{"formula": "full-Heusler YPd2Bi", "xc": "r2SCAN + SOC", "remark": "The undoped crystal's own electrons and holes change the coefficient by 10 μV/K or more up to 10²¹ per cm³ at 300 K, up to 10²¹ at 600 K and up to 10²¹ at 900 K, and the second set's often at heavier doping and lower temperature too. Those values hang on the overlap, and on giving electrons and holes the same relaxation time. HSE06 gives these bands no gap", "Seebeck coefficient S (undoped, DOS scattering, 300 K) [uV/K]": -2, "Seebeck coefficient S (undoped, DOS scattering, 600 K) [uV/K]": -2, "Seebeck coefficient S (undoped, DOS scattering, 900 K) [uV/K]": -6}
{"formula": "Ba9Ge4O", "sg": "I4/m", "xc": "HSE06 + SOC", "Seebeck coefficient S (undoped, DOS scattering, 300 K) [uV/K]": -635, "Seebeck coefficient S (undoped, DOS scattering, 600 K) [uV/K]": -299, "Seebeck coefficient S (undoped, DOS scattering, 900 K) [uV/K]": -200}
{"formula": "PtS2", "sg": "R-3m", "xc": "r2SCAN + SOC", "remark": "The undoped crystal's own electrons and holes change the coefficient by 10 μV/K or more up to 10¹⁸ per cm³ at 900 K, and the second set's often at heavier doping and lower temperature too. Those values hang on the gap, and on giving electrons and holes the same relaxation time. r2SCAN usually makes a gap too narrow. HSE06 gives these bands a gap of 1.77 eV", "Seebeck coefficient S (undoped, DOS scattering, 600 K) [uV/K]": -844, "Seebeck coefficient S (undoped, DOS scattering, 900 K) [uV/K]": -520}
{"formula": "CaTiN2", "sg": "Pmmn", "xc": "r2SCAN + SOC", "remark": "The undoped crystal's own electrons and holes change the coefficient by 10 μV/K or more up to 10¹⁸ per cm³ at 900 K, and the second set's often at heavier doping and lower temperature too. Those values hang on the gap, and on giving electrons and holes the same relaxation time. r2SCAN usually makes a gap too narrow. HSE06 gives these bands a gap of 1.84 eV", "Seebeck coefficient S (undoped, DOS scattering, 600 K) [uV/K]": -409, "Seebeck coefficient S (undoped, DOS scattering, 900 K) [uV/K]": -400}
{"formula": "Ag2O3", "sg": "Fdd2", "xc": "r2SCAN + SOC", "remark": "The undoped crystal's own electrons and holes change the coefficient by 10 μV/K or more up to 10¹⁹ per cm³ at 600 K and up to 10²⁰ at 900 K, and the second set's often at heavier doping and lower temperature too. Those values, of which some even have their sign reversed, hang on the gap, and on giving electrons and holes the same relaxation time. r2SCAN usually makes a gap too narrow. HSE06 gives these bands a gap of 1.71 eV", "Seebeck coefficient S (undoped, DOS scattering, 600 K) [uV/K]": -610, "Seebeck coefficient S (undoped, DOS scattering, 900 K) [uV/K]": -418}
{"formula": "NbRhGe", "sg": "Pnma", "xc": "r2SCAN + SOC", "remark": "The undoped crystal's own electrons and holes change the coefficient by 10 μV/K or more up to 10²¹ per cm³ at 300 K, up to 10²¹ at 600 K and up to 10²¹ at 900 K, and the second set's often at heavier doping and lower temperature too. Those values hang on the overlap, and on giving electrons and holes the same relaxation time. HSE06 gives these bands no gap", "Seebeck coefficient S (undoped, DOS scattering, 300 K) [uV/K]": -7, "Seebeck coefficient S (undoped, DOS scattering, 600 K) [uV/K]": -16, "Seebeck coefficient S (undoped, DOS scattering, 900 K) [uV/K]": -13}
{"formula": "BaPtSi", "sg": "P213", "xc": "HSE06 + SOC", "Seebeck coefficient S (undoped, DOS scattering, 300 K) [uV/K]": -4, "Seebeck coefficient S (undoped, DOS scattering, 600 K) [uV/K]": -12, "Seebeck coefficient S (undoped, DOS scattering, 900 K) [uV/K]": -22}
{"formula": "ordered Bi2Te0.5S2.5", "sg": "C2/m", "xc": "HSE06 + SOC", "Seebeck coefficient S (undoped, DOS scattering, 300 K) [uV/K]": -429, "Seebeck coefficient S (undoped, DOS scattering, 600 K) [uV/K]": -282, "Seebeck coefficient S (undoped, DOS scattering, 900 K) [uV/K]": -221}
{"formula": "monoclinic Cu2SiS3", "xc": "r2SCAN + SOC", "Seebeck coefficient S (undoped, DOS scattering, 900 K) [uV/K]": -839}
{"formula": "antiperovskite Er3AlC", "xc": "HSE06", "Seebeck coefficient S (undoped, DOS scattering, 300 K) [uV/K]": 15, "Seebeck coefficient S (undoped, DOS scattering, 600 K) [uV/K]": 9, "Seebeck coefficient S (undoped, DOS scattering, 900 K) [uV/K]": -3}
{"formula": "ordered Hg0.5Zn0.5S", "sg": "Pmn21", "xc": "HSE06 + SOC", "Seebeck coefficient S (undoped, DOS scattering, 900 K) [uV/K]": -811}
{"formula": "Ga4SnSb2Se", "sg": "I-42m", "xc": "HSE06 + SOC", "Seebeck coefficient S (undoped, DOS scattering, 300 K) [uV/K]": -966, "Seebeck coefficient S (undoped, DOS scattering, 600 K) [uV/K]": -478, "Seebeck coefficient S (undoped, DOS scattering, 900 K) [uV/K]": -324}
{"formula": "TlAs2O6", "sg": "P-31m", "xc": "r2SCAN + SOC", "Seebeck coefficient S (undoped, DOS scattering, 900 K) [uV/K]": -808}
{"formula": "ZnSnSbP", "sg": "Cc", "xc": "HSE06 + SOC", "Seebeck coefficient S (undoped, DOS scattering, 600 K) [uV/K]": -446, "Seebeck coefficient S (undoped, DOS scattering, 900 K) [uV/K]": -218}
{"formula": "LaAg2BiS4", "sg": "P2/m", "xc": "HSE06 + SOC", "Seebeck coefficient S (undoped, DOS scattering, 600 K) [uV/K]": 98, "Seebeck coefficient S (undoped, DOS scattering, 900 K) [uV/K]": 7}
{"formula": "HgGaSbTe", "sg": "R3m", "xc": "r2SCAN + SOC", "remark": "The undoped crystal's own electrons and holes change the coefficient by 10 μV/K or more up to 10¹⁸ per cm³ at 300 K, up to 10¹⁹ at 600 K and up to 10²⁰ at 900 K, and the second set's often at heavier doping and lower temperature too. Those values, of which some even have their sign reversed, hang on the gap, and on giving electrons and holes the same relaxation time. r2SCAN can close a real gap. HSE06 gives these bands a gap of 0.01 eV", "Seebeck coefficient S (undoped, DOS scattering, 300 K) [uV/K]": -91, "Seebeck coefficient S (undoped, DOS scattering, 600 K) [uV/K]": -82, "Seebeck coefficient S (undoped, DOS scattering, 900 K) [uV/K]": -68}
{"formula": "Ag2GeSe2S", "sg": "Cmc21", "xc": "r2SCAN + SOC", "remark": "The undoped crystal's own electrons and holes change the coefficient by 10 μV/K or more up to 10¹⁸ per cm³ at 600 K and up to 10¹⁹ at 900 K, and the second set's often at heavier doping and lower temperature too. Those values, of which some even have their sign reversed, hang on the gap, and on giving electrons and holes the same relaxation time. r2SCAN usually makes a gap too narrow. HSE06 gives these bands a gap of 1.05 eV", "Seebeck coefficient S (undoped, DOS scattering, 300 K) [uV/K]": -799, "Seebeck coefficient S (undoped, DOS scattering, 600 K) [uV/K]": -398, "Seebeck coefficient S (undoped, DOS scattering, 900 K) [uV/K]": -262}
{"formula": "In2AlAsSe3", "sg": "Cm", "xc": "r2SCAN + SOC", "remark": "The undoped crystal's own electrons and holes change the coefficient by 10 μV/K or more up to 10¹⁸ per cm³ at 900 K, and the second set's often at heavier doping and lower temperature too. Those values hang on the gap, and on giving electrons and holes the same relaxation time. r2SCAN usually makes a gap too narrow. HSE06 gives these bands a gap of 1.36 eV", "Seebeck coefficient S (undoped, DOS scattering, 600 K) [uV/K]": -744, "Seebeck coefficient S (undoped, DOS scattering, 900 K) [uV/K]": -488}
{"formula": "Cu3SbS4", "sg": "Pmn21", "xc": "r2SCAN + SOC", "remark": "The undoped crystal's own electrons and holes change the coefficient by 10 μV/K or more up to 10²⁰ per cm³ at 300 K, up to 10²⁰ at 600 K and up to 10²¹ at 900 K, and the second set's often at heavier doping and lower temperature too. Those values, of which some even have their sign reversed, hang on the gap, and on giving electrons and holes the same relaxation time. r2SCAN usually makes a gap too narrow. HSE06 gives these bands a gap of 0.49 eV", "Seebeck coefficient S (undoped, DOS scattering, 300 K) [uV/K]": -58, "Seebeck coefficient S (undoped, DOS scattering, 600 K) [uV/K]": -35, "Seebeck coefficient S (undoped, DOS scattering, 900 K) [uV/K]": -15}
{"formula": "Pt2Ge3", "sg": "Pnma", "xc": "r2SCAN + SOC", "remark": "The undoped crystal's own electrons and holes change the coefficient by 10 μV/K or more up to 10²¹ per cm³ at 300 K, up to 10²¹ at 600 K and up to 10²¹ at 900 K, and the second set's often at heavier doping and lower temperature too. Those values, of which some even have their sign reversed, hang on the overlap, and on giving electrons and holes the same relaxation time", "Seebeck coefficient S (undoped, DOS scattering, 300 K) [uV/K]": -11, "Seebeck coefficient S (undoped, DOS scattering, 600 K) [uV/K]": -15, "Seebeck coefficient S (undoped, DOS scattering, 900 K) [uV/K]": -18}
{"formula": "BaMgSi", "sg": "P4/nmm", "xc": "HSE06 + SOC", "Seebeck coefficient S (undoped, DOS scattering, 300 K) [uV/K]": 3, "Seebeck coefficient S (undoped, DOS scattering, 600 K) [uV/K]": -3, "Seebeck coefficient S (undoped, DOS scattering, 900 K) [uV/K]": -10}
{"formula": "Ba2TeSe2", "sg": "I4/mmm", "xc": "r2SCAN + SOC", "Seebeck coefficient S (undoped, DOS scattering, 900 K) [uV/K]": -543}
{"formula": "Cu2ZrTe3", "sg": "C2/m", "xc": "HSE06 + SOC", "Seebeck coefficient S (undoped, DOS scattering, 300 K) [uV/K]": 310, "Seebeck coefficient S (undoped, DOS scattering, 600 K) [uV/K]": 164, "Seebeck coefficient S (undoped, DOS scattering, 900 K) [uV/K]": 106}
{"formula": "WS2", "sg": "P-6m2", "xc": "r2SCAN + SOC", "remark": "The undoped crystal's own electrons and holes change the coefficient by 10 μV/K or more up to 10¹⁸ per cm³ at 900 K, and the second set's often at heavier doping and lower temperature too. Those values hang on the gap, and on giving electrons and holes the same relaxation time. r2SCAN usually makes a gap too narrow. HSE06 gives these bands a gap of 1.59 eV", "Seebeck coefficient S (undoped, DOS scattering, 600 K) [uV/K]": 606, "Seebeck coefficient S (undoped, DOS scattering, 900 K) [uV/K]": 470}
{"formula": "ordered Mg0.2Cd0.8O", "sg": "I-4", "xc": "r2SCAN + SOC", "remark": "The undoped crystal's own electrons and holes change the coefficient by 10 μV/K or more up to 10¹⁸ per cm³ at 600 K and up to 10¹⁹ at 900 K, and the second set's often at heavier doping and lower temperature too. Those values, of which some even have their sign reversed, hang on the gap, and on giving electrons and holes the same relaxation time. r2SCAN usually makes a gap too narrow. HSE06 gives these bands a gap of 1.62 eV", "Seebeck coefficient S (undoped, DOS scattering, 600 K) [uV/K]": -495, "Seebeck coefficient S (undoped, DOS scattering, 900 K) [uV/K]": -306}
{"formula": "K2Se2", "sg": "P-62m", "xc": "r2SCAN + SOC", "remark": "The undoped crystal's own electrons and holes change the coefficient by 10 μV/K or more up to 10¹⁹ per cm³ at 900 K, and the second set's often at heavier doping and lower temperature too. Those values, of which some even have their sign reversed, hang on the gap, and on giving electrons and holes the same relaxation time. r2SCAN usually makes a gap too narrow. HSE06 gives these bands a gap of 1.54 eV", "Seebeck coefficient S (undoped, DOS scattering, 600 K) [uV/K]": -703, "Seebeck coefficient S (undoped, DOS scattering, 900 K) [uV/K]": -528}
{"formula": "HfSnS3", "sg": "Pnma", "xc": "HSE06 + SOC", "Seebeck coefficient S (undoped, DOS scattering, 900 K) [uV/K]": 88}
{"formula": "TbN", "sg": "Fm-3m", "xc": "r2SCAN + SOC", "remark": "The undoped crystal's own electrons and holes change the coefficient by 10 μV/K or more up to 10¹⁹ per cm³ at 600 K and up to 10²⁰ at 900 K, and the second set's often at heavier doping and lower temperature too. Those values, of which some even have their sign reversed, hang on the gap, and on giving electrons and holes the same relaxation time. r2SCAN usually makes a gap too narrow. In the DFT code and without spin-orbit coupling, HSE06 gives these bands a gap of 0.79 eV", "Seebeck coefficient S (undoped, DOS scattering, 300 K) [uV/K]": -440, "Seebeck coefficient S (undoped, DOS scattering, 600 K) [uV/K]": -271, "Seebeck coefficient S (undoped, DOS scattering, 900 K) [uV/K]": -212}
{"formula": "CaCdSn", "sg": "P-62m", "xc": "r2SCAN + SOC", "remark": "The undoped crystal's own electrons and holes change the coefficient by 10 μV/K or more up to 10²⁰ per cm³ at 300 K, up to 10²⁰ at 600 K and up to 10²⁰ at 900 K, and the second set's often at heavier doping and lower temperature too. Those values, of which some even have their sign reversed, hang on the overlap, and on giving electrons and holes the same relaxation time. r2SCAN can close a real gap. HSE06 gives these bands no gap", "Seebeck coefficient S (undoped, DOS scattering, 300 K) [uV/K]": 20, "Seebeck coefficient S (undoped, DOS scattering, 600 K) [uV/K]": 6, "Seebeck coefficient S (undoped, DOS scattering, 900 K) [uV/K]": -1}
{"formula": "Ag2BeSiTe4", "sg": "I-4", "xc": "r2SCAN + SOC", "Seebeck coefficient S (undoped, DOS scattering, 600 K) [uV/K]": 112, "Seebeck coefficient S (undoped, DOS scattering, 900 K) [uV/K]": 46}
{"formula": "BaGe2P2", "sg": "P42mc", "xc": "HSE06 + SOC", "Seebeck coefficient S (undoped, DOS scattering, 600 K) [uV/K]": 726, "Seebeck coefficient S (undoped, DOS scattering, 900 K) [uV/K]": 473}
{"formula": "AuTe2I", "sg": "Pmma", "xc": "HSE06 + SOC", "Seebeck coefficient S (undoped, DOS scattering, 300 K) [uV/K]": 40, "Seebeck coefficient S (undoped, DOS scattering, 600 K) [uV/K]": 51, "Seebeck coefficient S (undoped, DOS scattering, 900 K) [uV/K]": 52}